Simulation summary

LiSrCoF6 (P2_1/c, No. 14)
functional: r²SCAN+U
elastic stiffness C46: -8.0 GPa

Ba2Ti3S8 (C2/m, No. 12)
functional: r²SCAN+rVV10
elastic stiffness C44: 23.1 GPa
elastic stiffness C55: 31.3 GPa
elastic stiffness C66: -0.2 GPa
elastic stiffness C15: 1.3 GPa
elastic stiffness C25: 6.2 GPa
elastic stiffness C35: 4.4 GPa

C10H14N2O8P2Zn2 (P2_1/c, No. 14)
functional: r²SCAN+rVV10
elastic stiffness C11: 24.0 GPa
elastic stiffness C12: 18.2 GPa
elastic stiffness C13: 13.6 GPa
elastic stiffness C22: 31.7 GPa
elastic stiffness C23: 21.1 GPa
elastic stiffness C33: 59.4 GPa

GaPSeS3 (P1, No. 1)
functional: r2SCAN
elastic stiffness C24: -3.2 GPa
elastic stiffness C25: 1.4 GPa
elastic stiffness C26: -2.5 GPa
elastic stiffness C34: -1.8 GPa
elastic stiffness C35: 1.7 GPa
elastic stiffness C36: 1.0 GPa

NbNi2P2 (P-3m1, No. 164)
functional: r2SCAN
elastic stiffness C11: 301 GPa
elastic stiffness C12: 137 GPa
elastic stiffness C13: 146 GPa
elastic stiffness C33: 291 GPa
elastic stiffness C44: 67.3 GPa
elastic stiffness C14: 25.5 GPa

FeRuAl2 (P2/m, No. 10)
functional: r2SCAN
elastic stiffness C46: -18.4 GPa

SnClF (Pnma)
functional: r²SCAN+rVV10
elastic stiffness C11: 38.9 GPa
elastic stiffness C12: 14.4 GPa
elastic stiffness C13: 10.7 GPa
elastic stiffness C22: 67.6 GPa
elastic stiffness C23: 9.5 GPa
elastic stiffness C33: 24.9 GPa

Cu3AsSe4 (Pmn2_1, No. 31)
functional: r2SCAN
elastic stiffness C11: 106 GPa
elastic stiffness C12: 53.5 GPa
elastic stiffness C13: 39.4 GPa
elastic stiffness C22: 107 GPa
elastic stiffness C23: 40.0 GPa
elastic stiffness C33: 133 GPa

K3Re2OBr10 (I422, No. 97)
functional: r²SCAN+rVV10
elastic stiffness C11: 32.2 GPa
elastic stiffness C12: 11.5 GPa
elastic stiffness C13: 14.1 GPa
elastic stiffness C33: 38.2 GPa
elastic stiffness C44: 10.6 GPa
elastic stiffness C66: 10.6 GPa

C10H6Ag2N10O6 (C2/c, No. 15)
functional: r²SCAN+rVV10
elastic stiffness C44: 5.2 GPa
elastic stiffness C55: 4.6 GPa
elastic stiffness C66: 18.2 GPa
elastic stiffness C15: -4.4 GPa
elastic stiffness C25: 2.8 GPa
elastic stiffness C35: 1.2 GPa

AgGaSiSe4 (I-4, No. 82)
functional: r²SCAN+rVV10 and r²SCAN
elastic stiffness C16: 0.9 GPa

YPd2P2 (I4/mmm, No. 139)
functional: r2SCAN
elastic stiffness C11: 216 GPa
elastic stiffness C12: 79.0 GPa
elastic stiffness C13: 120 GPa
elastic stiffness C33: 227 GPa
elastic stiffness C44: 69.7 GPa
elastic stiffness C66: 41.1 GPa

Pd5Ge2 (C2/c, No. 15)
functional: r2SCAN
elastic stiffness C44: 23.3 GPa
elastic stiffness C55: 27.4 GPa
elastic stiffness C66: 41.0 GPa
elastic stiffness C15: 26.8 GPa
elastic stiffness C25: 20.8 GPa
elastic stiffness C35: -5.8 GPa

K2PdS8O26 (P-1, No. 2)
functional: r2SCAN
elastic stiffness C11: 34.9 GPa
elastic stiffness C12: 6.0 GPa
elastic stiffness C13: 14.3 GPa
elastic stiffness C22: 17.3 GPa
elastic stiffness C23: 8.3 GPa
elastic stiffness C33: 35.2 GPa

Sm4Co3Ga16 (P4/mmm, No. 123)
functional: r2SCAN
elastic stiffness C11: 182 GPa
elastic stiffness C12: 62.0 GPa
elastic stiffness C13: 44.9 GPa
elastic stiffness C33: 182 GPa
elastic stiffness C44: 59.5 GPa
elastic stiffness C66: 81.8 GPa

C6H11Cd2Cl5N2O3 (P-1, No. 2)
functional: r²SCAN+rVV10
elastic stiffness C45: -0.7 GPa
elastic stiffness C46: -0.4 GPa
elastic stiffness C56: 0.9 GPa

BaFe(PO4)F2 (P2_1/c, No. 14)
functional: r²SCAN+U
elastic stiffness C46: -12.3 GPa

Y2IrGe (P21/m)
functional: r2SCAN
elastic stiffness C44: 45.7 GPa
elastic stiffness C55: 33.0 GPa
elastic stiffness C66: 46.6 GPa
elastic stiffness C15: -5.1 GPa
elastic stiffness C25: 1.4 GPa
elastic stiffness C35: 4.1 GPa

CaLa2RhO6 (P21/c)
functional: r2SCAN
elastic stiffness C44: 61.2 GPa
elastic stiffness C55: 50.7 GPa
elastic stiffness C66: 83.2 GPa
elastic stiffness C15: 1.6 GPa
elastic stiffness C25: 4.6 GPa
elastic stiffness C35: -8.6 GPa

Sr2HfZrP4 (P2/m)
functional: r2SCAN
elastic stiffness C46: 21.9 GPa

SrAgScSe2S (Cmcm, No. 63)
functional: r2SCAN
elastic stiffness C11: 112 GPa
elastic stiffness C12: 33.7 GPa
elastic stiffness C13: 35.8 GPa
elastic stiffness C22: 91.1 GPa
elastic stiffness C23: 33.5 GPa
elastic stiffness C33: 102 GPa

ordered ScSb0.5As0.25P0.25 (P2/m, No. 10)
functional: r2SCAN
elastic stiffness C11: 141 GPa
elastic stiffness C12: 45.0 GPa
elastic stiffness C13: 59.1 GPa
elastic stiffness C22: 141 GPa
elastic stiffness C23: 59.6 GPa
elastic stiffness C33: 135 GPa

Mg2Pd3 (C2/m, No. 12)
functional: r2SCAN
elastic stiffness C11: 195 GPa
elastic stiffness C12: 85.4 GPa
elastic stiffness C13: 76.3 GPa
elastic stiffness C22: 178 GPa
elastic stiffness C23: 96.3 GPa
elastic stiffness C33: 183 GPa

Rh5Ir (C2/m, No. 12)
functional: r2SCAN
elastic stiffness C46: 0.5 GPa